First-principles data

r²SCAN+rVV10 gives Ag2Br2Cl (C2/c) a formation energy per atom of -0.46 eV per atom.
PET-OMat-S (machine-learned potential) predicts that Sc3Pd (Cmcm) has a formation energy per atom of -0.45 eV per atom.
r²SCAN+rVV10 predicts that SrCa2Se3 (Immm) has a formation energy per atom of -2.34 eV per atom.
r²SCAN gives CsBiF4 (Cmcm) a formation energy per atom of -2.73 eV per atom.
r²SCAN predicts that Ir2Cu3 (R-3m) has a formation energy per atom of 0.07 eV per atom.
r²SCAN predicts that Ca4Cu4Si3 (Cmcm) has a formation energy per atom of -0.39 eV per atom.
HSE predicts that HfTiIr2Au2Ga2 (P-4m2) has a formation energy per atom of -0.55 eV per atom.
r²SCAN gives Zn2NCl (I-42d) a formation energy per atom of -0.63 eV per atom.
r²SCAN+rVV10 predicts that InSbSi2Te6 (R3) has a formation energy per atom of -0.22 eV per atom.
r²SCAN gives Sc3CNS (P-3m1) a formation energy per atom of -1.64 eV per atom.
GGA-PBEsol gives Au3In4 (C2/m) a formation energy per atom of -0.23 eV per atom.
r²SCAN gives 9R-BaSiO3 a formation energy per atom of -2.99 eV per atom. Experimentally, BaSiO3 (orthorhombic, P212121) has a formation enthalpy of -1608 kJ/mol.
DFT-LDA predicts that Sc3YAlN5 (I4mm) has a formation energy per atom of -2.07 eV per atom.
AM05+SOC gives Sc3Ag2 (P-3m1) (remark: doubtful: it includes the strain energy of another functional's geometry) a formation energy per atom of -0.04 eV per atom.
r²SCAN+rVV10 predicts that Ag2ScSbO5 (P-1) has a formation energy per atom of -1.73 eV per atom.
r²SCAN gives V2Se3 (P21/m) a formation energy per atom of -0.99 eV per atom.